First-principles data

Y3VCo8 (R3m) by PBEsol (remark: doubtful) → unit cell volume (hexagonal axes, Z = 3) 498.5 Å³
Mo2Co3Si4 (Imm2) by r2SCAN → volume of the unit cell (Z = 2) 243.7 Å³